First-principles data

Crystal & Symmetry & Functional & Result \\
\hline
Sr3Cu2Ga2 & Pbcm & DFT-r2SCAN & unit cell volume (28 atoms) 707.6 Å³; volume per atom 25.27 Å³ \\
Hg2Ta3Se6 & P3m1 & DFT-PBEsol & unit cell volume 250.7 Å³; number of formula units Z 1; volume per atom 22.79 Å³ \\
ScBiGa2O6 & R3 & SevenNet-0+D3(BJ) (machine-learned potential) & unit cell volume (hexagonal axes) 343.9 Å³; number of formula units Z 3; volume per atom 11.46 Å³ \\
AlCoRhNi & Pmmm & PET-OMat-S (machine-learned potential) & unit cell volume 49.31 Å³; number of formula units Z 1; volume per atom 12.33 Å³ \\
proustite (silver orthothioarsenite) & - & r2SCAN+rVV10 & unit cell volume (hexagonal axes) 876.5 Å³; number of formula units Z 6; volume per atom 20.87 Å³ \\
Hf3SiC & Pm-3m & OFR2 & unit cell volume (5 atoms) 84.21 Å³ \\
LiLaSn2O6 & I-42m & SevenNet-l3i5 (machine-learned potential) & unit cell volume 261.5 Å³; number of atoms in the cell 20 \\
AuBiSe4 & P2/m & SevenNet-l3i5 (machine-learned potential) & unit cell volume 165.4 Å³; number of formula units Z 1 \\
Ca2Zn2SiAl & P-6m2 & SG4 & unit cell volume (Z = 1) 124.5 Å³; volume per atom 20.75 Å³ \\
Y10RuZn3 & P6_3/mmc & DFT-r2SCAN & unit cell volume 751.2 Å³; number of atoms in the cell 28; volume per atom 26.83 Å³ \\
LaCuF6 & R-3m & DFT-PBEsol & unit cell volume (hexagonal axes) 284.1 Å³; number of formula units Z 3 \\
PdPtSi2 & Pmn21 & MACE-MPA-0 (machine-learned potential) & unit cell volume 119.6 Å³; number of atoms in the cell 8 \\
Zr6SiGeO16 & C2 & DFT-PBE & unit cell volume 533.1 Å³; number of atoms in the cell 48; volume per atom 11.11 Å³ \\
Sn2MoTe5 & P3 & r2SCAN+rVV10 & unit cell volume 1920 Å³; number of formula units Z 8; volume per atom 30.00 Å³ \\
RuIn2 & P4/mmm & DFT-r2SCAN & unit cell volume (Z = 1) 63.45 Å³ \\
CaLuS2 & P4/mmm & DFT-PBEsol & unit cell volume (4 atoms) 80.20 Å³ \\